First-principles data

Crystal & Symmetry & Case & Theory & Remark & Result \\
\hline
Y2O2Te & No. 139 & Mg replacing Y, growth conditions giving the lowest defect formation energy & r2SCAN with HSE06 band edges & further charges may be stable & energy of defect formation with the Fermi level at the gap centre 0.57 eV \\
InSiSe3 & No. 148 & - & HSE06 & - & calculated minimum direct energy gap 2.11 eV \\
tetragonal MgF2 & - & O replacing F & r2SCAN with HSE06 band edges & - & photoluminescence linewidth at 300 K for recombination of a valence-band hole with the defect in charge state -1 0.86 eV \\
IrRb3F6 & No. 12 & - & r²SCAN & - & Rb 4p PDOS per atom integrated over occupied states 6.0; occupied Rb 4p band center relative to the valence band maximum -10.56 eV; Ir 5d PDOS per atom integrated over occupied states 7.0; occupied Ir 5d band center relative to the valence band maximum -1.75 eV; F 2p PDOS per atom integrated over occupied states 5.7; occupied F 2p band center relative to the valence band maximum -4.83 eV \\
AgPmBaTe3 & No. 63 & - & r2SCAN+rVV10 & - & average electron effective mass 0.58 m_e \\
ScPd/AlGaN2(0001) metal-semiconductor junction & - & - & r2SCAN with HSE06 band edges & this method failed its lab check & n-SBH 2.27 eV; p-SBH 1.91 eV \\
Rb3TlO3 & P21/c & - & r²SCAN & - & mean Bader effective charge Q_B of Rb 0.82 e; mean Bader effective charge Q_B of Tl 1.26 e; mean Bader effective charge Q_B of O -1.24 e \\
VOBr & No. 59 & - & PBEsol+DMFT & - & calculated band gap 1.07 eV \\
V2Nb3N5 & No. 8 & - & AM05 & doubtful: it includes the strain energy of another functional's geometry & E_form -1.22 eV per atom \\
Mn3B4 & No. 71 & +2% isotropic strain within the (010) plane & PBEsol+DMFT & - & largest long-lived d-shell local moment in the paramagnetic state 1.312 μB; maximum short-time (τ = 0) d-shell moment 2.253 μB; quasiparticle mass renormalization 3.355 \\
Rh2YB & No. 63 & - & r²SCAN & - & Y 4d PDOS per atom integrated over occupied states 1.9; band center ε_4d − E_F of occupied Y states -2.84 eV; Rh 4d PDOS per atom integrated over occupied states 8.3; band center ε_4d − E_F of occupied Rh states -2.86 eV; B 2p PDOS per atom integrated over occupied states 2.3; band center ε_2p − E_F of occupied B states -4.15 eV \\
P63/mmc LaSeF(10-14)/P4/nmm BaHCl(101) stack, fit 4 & - & - & r2SCAN+rVV10 & - & work of separation per unit area 0.731 J/m²; smallest cross-interface atomic separation 2.46 angstrom; interfacial dipole energy -0.165 eV \\
Sn2AuLi2 & No. 141 & - & r²SCAN & - & ρλ along the worst axis 25.0 ×10⁻¹⁶ Ω m² \\
Ga5Ba6O & No. 167 & - & r²SCAN & - & single-axis rms displacement u_rms (Ba, 0 K) 0.043 angstrom; single-axis rms displacement u_rms (Ga, 0 K) 0.050 angstrom; single-axis rms displacement u_rms (O, 0 K) 0.073 angstrom \\
Ca4SiO2 & No. 139 & - & r²SCAN & - & mass per unit volume 2.64 g/cm3; E_compound − E_competing phases 131 meV/atom; atomisation energy per atom 4.63 eV per atom \\
Na2AuF8 & C2/m & - & r2SCAN shifted to the HSE06 gap & - & absorption threshold for vertical transitions at α = 1 μm⁻¹ 4.12 eV; calculated offset of the absorption onset above the band gap 0.65 eV; absorption threshold for vertical transitions at α = 10 μm⁻¹ 4.59 eV; direct optical absorption coefficient α at λ = 589 nm 0.00 per μm; maximum theoretical PV efficiency for a 0.5-micrometer-thick absorber (direct absorption only) 0.2 % \\
AgCrHfS4 & Cm & - & r²SCAN & - & electric field gradient (EFG) V_zz at silver nuclei -4.66 ×10²¹ V/m²; silver electric field gradient (EFG) asymmetry parameter 0.21; electric field gradient (EFG) V_zz at chromium nuclei 1.14 ×10²¹ V/m²; chromium electric field gradient (EFG) asymmetry parameter 0.35; Cr NQCC (absolute value) 4.12 MHz; highest-frequency Cr NQR line 2.10 MHz \\
InGd2Ge2 & No. 127 & - & r²SCAN & - & spectral reflectance R(λ) at 450 nm 51 %; spectral reflectance R(λ) at 550 nm 51 %; spectral reflectance R(λ) at 633 nm 49 %; spectral reflectance R(λ) at 650 nm 49 % \\
Cs2Zn3AcF12 & R-3m & - & r²SCAN & - & spontaneous magnetization 0.040 T; spin polarization ratio at the Fermi level -99 % \\
TiNb4Mo & P-3m1 & - & r²SCAN & - & CIELAB lightness 79; a* 1; colour coordinate b* 0.00; C* value in CIELAB color space 1 \\
AlScO3 & No. 167 & - & WC & without LO-TO splitting & top zone-centre optical mode 750 cm-1 \\
V2Cu3Sb4 & P63/mmc & - & r²SCAN & - & E_form -0.09 eV per atom \\
Pb2GeO4 & No. 62 & in the Pb2SiO4 lattice & r²SCAN & doubtful & average electron effective mass 0.49 m_e \\
Zr2Ru3Sb2 & R3m & (01-15) surface, ending in Zr over Ru and Sb & r²SCAN & - & E_vac − E_F 3.40 eV \\
CdAg2GeTe4 & No. 121 & - & HSE06 & - & calculated band gap 0.57 eV \\
V3Na2O7 & No. 147 & - & r2SCAN+U & - & spontaneous magnetization 0.22 T \\
ordered Cd0.8Zn0.2Se & No. 160 & at 300 kelvin & r2SCAN+rVV10 & - & 50% thermal conductivity accumulation frequency at 100 nm grain size 38 cm-1; 90% thermal conductivity accumulation frequency at 100 nm grain size 102 cm-1 \\
Ca5Bi3F & I4/mcm & Te on Bi's site, site 8h at 0.34 0.84 0 & HSE06 & - & (+/0) CTL above the VBM 0.42 eV; (+/0) CTL below the CBM 0.00 eV \\
BiBaNa & No. 189 & electrons & r2SCAN with spin–orbit coupling & The undoped crystal's own electrons and holes change the coefficient by 10 μV/K or more up to 10¹⁸ per cm³ at 900 K, and the second set's often at heavier doping and lower temperature too. Those values hang on the gap, and on giving electrons and holes the same relaxation time. r2SCAN usually makes a gap too narrow. HSE06 gives these bands a gap of 0.47 eV & maximum PF/τ at 300 K 3.9 ×10¹⁰ W/(m K² s); maximum PF/τ at 600 K 11 ×10¹⁰ W/(m K² s); maximum PF/τ at 900 K 19 ×10¹⁰ W/(m K² s) \\
AuSbSn & No. 216 & - & LDA & - & E_form -0.08 eV per atom \\
(110) AuPd2Hf surface & No. 123 & slab thickness = 9.7 Å & r²SCAN & - & electronic DOS in a window of about ±0.2 eV centered on the Fermi energy 0.405 states/eV per atom \\
CmBr2F & No. 160 & - & HSE06 & - & calculated minimum direct energy gap 4.85 eV; calculated fundamental gap including spin–orbit effects 4.31 eV \\